Computed values

[r²SCAN] ZrNb4 (C2/m, No. 12): elastic stiffness constant C46 = -19.5 GPa
[r²SCAN] Sr4Ir2In3 (C2/m, No. 12): elastic stiffness constant C44 = 31.8 GPa, elastic stiffness constant C55 = 14.1 GPa, elastic stiffness constant C66 = 31.6 GPa, elastic stiffness constant C15 = -1.7 GPa, elastic stiffness constant C25 = -6.5 GPa, elastic stiffness constant C35 = 4.0 GPa
[r²SCAN] CsNa3Li12Ge4O16 (I4/m, No. 87): elastic stiffness constant C11 = 106 GPa, elastic stiffness constant C12 = 51.8 GPa, elastic stiffness constant C13 = 50.4 GPa, elastic stiffness constant C33 = 129 GPa, elastic stiffness constant C44 = 39.1 GPa, elastic stiffness constant C66 = 46.8 GPa
[r²SCAN] Bi2O2S (Pnnm): elastic stiffness constant C11 = 71.5 GPa, elastic stiffness constant C12 = 31.9 GPa, elastic stiffness constant C13 = 28.1 GPa, elastic stiffness constant C22 = 127 GPa, elastic stiffness constant C23 = 38.3 GPa, elastic stiffness constant C33 = 147 GPa
[r²SCAN] Ca2Cu5Zn4 (Fmmm, No. 69): elastic stiffness constant C44 = 29.9 GPa, elastic stiffness constant C55 = 49.7 GPa, elastic stiffness constant C66 = 28.0 GPa
[r²SCAN+rVV10] C11H12N4O8Zn2 (P-1, No. 2): elastic stiffness constant C11 = 35.6 GPa, elastic stiffness constant C12 = 23.9 GPa, elastic stiffness constant C13 = 20.8 GPa, elastic stiffness constant C22 = 85.2 GPa, elastic stiffness constant C23 = 25.0 GPa, elastic stiffness constant C33 = 31.3 GPa
[r²SCAN+rVV10] C4H8Br2CuN2O4 (C2/c, No. 15): elastic stiffness constant C11 = 39.3 GPa, elastic stiffness constant C12 = 16.5 GPa, elastic stiffness constant C13 = 15.7 GPa, elastic stiffness constant C22 = 37.2 GPa, elastic stiffness constant C23 = 17.7 GPa, elastic stiffness constant C33 = 28.0 GPa
[r²SCAN] BaTh(PO4)2 (C2/c): elastic stiffness constant C44 = 52.5 GPa, elastic stiffness constant C55 = 20.7 GPa, elastic stiffness constant C66 = 15.1 GPa, elastic stiffness constant C15 = 8.5 GPa, elastic stiffness constant C25 = 0.7 GPa, elastic stiffness constant C35 = -9.5 GPa
[r²SCAN] V4WRu3 (Pmmm, No. 47): elastic stiffness constant C44 = 115 GPa, elastic stiffness constant C55 = 108 GPa, elastic stiffness constant C66 = 104 GPa
[r²SCAN+rVV10] CaInBi2 (P4/mmm, No. 123): elastic stiffness constant C11 = 47.9 GPa, elastic stiffness constant C12 = 29.9 GPa, elastic stiffness constant C13 = 21.7 GPa, elastic stiffness constant C33 = 97.5 GPa, elastic stiffness constant C44 = 8.8 GPa, elastic stiffness constant C66 = 22.7 GPa
[r²SCAN] ThOSe (P4/nmm): elastic stiffness constant C11 = 223 GPa, elastic stiffness constant C12 = 92.3 GPa, elastic stiffness constant C13 = 91.2 GPa, elastic stiffness constant C33 = 150 GPa, elastic stiffness constant C44 = 68.6 GPa, elastic stiffness constant C66 = 85.2 GPa
[r²SCAN+rVV10] C7H4OCl2 (P2_1, No. 4): elastic stiffness constant C46 = -4.2 GPa
[r²SCAN] LaTm3S6 (P2_1/m, No. 11): elastic stiffness constant C46 = -1.7 GPa
[r²SCAN] Zr2PtAu (P2_1/m, No. 11): elastic stiffness constant C11 = 249 GPa, elastic stiffness constant C12 = 124 GPa, elastic stiffness constant C13 = 112 GPa, elastic stiffness constant C22 = 245 GPa, elastic stiffness constant C23 = 155 GPa, elastic stiffness constant C33 = 184 GPa
[r²SCAN] Ca3Al2P4 (C2/c): elastic stiffness constant C46 = -6.5 GPa
[r²SCAN] ZrPdPtIn (F-43m, No. 216): elastic stiffness constant C11 = 183 GPa, elastic stiffness constant C12 = 156 GPa, elastic stiffness constant C44 = 56.5 GPa
[r²SCAN+rVV10] BaBiAlS4 (P2_1/m, No. 11) (remark: elastically unstable): elastic stiffness constant C11 = 53.6 GPa, elastic stiffness constant C12 = 8.4 GPa, elastic stiffness constant C13 = 22.2 GPa, elastic stiffness constant C22 = 66.7 GPa, elastic stiffness constant C23 = 13.4 GPa, elastic stiffness constant C33 = 83.2 GPa
[r²SCAN+rVV10] CaY5Bi6 (C2/m, No. 12): elastic stiffness constant C11 = 93.3 GPa, elastic stiffness constant C12 = 30.2 GPa, elastic stiffness constant C13 = 43.6 GPa, elastic stiffness constant C22 = 93.5 GPa, elastic stiffness constant C23 = 43.4 GPa, elastic stiffness constant C33 = 80.0 GPa
[r²SCAN] AgPS3 (C2/m, No. 12): elastic stiffness constant C44 = 12.0 GPa, elastic stiffness constant C55 = 9.2 GPa, elastic stiffness constant C66 = 5.8 GPa, elastic stiffness constant C15 = 10.7 GPa, elastic stiffness constant C25 = 0.3 GPa, elastic stiffness constant C35 = 1.7 GPa
[r²SCAN+rVV10] C12H13NO (P2_1, No. 4): elastic stiffness constant C46 = 0.2 GPa
[r²SCAN+rVV10] HfZrSe4 (C2/m, No. 12): elastic stiffness constant C11 = 32.5 GPa, elastic stiffness constant C12 = 9.1 GPa, elastic stiffness constant C13 = 12.5 GPa, elastic stiffness constant C22 = 119 GPa, elastic stiffness constant C23 = 24.6 GPa, elastic stiffness constant C33 = 112 GPa
[r²SCAN] Ga2Ti2O7 (P2_1/c, No. 14): elastic stiffness constant C46 = 18.0 GPa
[r²SCAN] Ba2Zn2Ga3 (C2/m, No. 12): elastic stiffness constant C11 = 70.5 GPa, elastic stiffness constant C12 = 14.9 GPa, elastic stiffness constant C13 = 18.0 GPa, elastic stiffness constant C22 = 83.6 GPa, elastic stiffness constant C23 = 21.2 GPa, elastic stiffness constant C33 = 74.0 GPa
[r²SCAN+rVV10] Bi3AsTe3 (P2_1/m, No. 11): elastic stiffness constant C11 = 37.8 GPa, elastic stiffness constant C12 = 24.6 GPa, elastic stiffness constant C13 = 8.2 GPa, elastic stiffness constant C22 = 76.7 GPa, elastic stiffness constant C23 = 8.2 GPa, elastic stiffness constant C33 = 76.7 GPa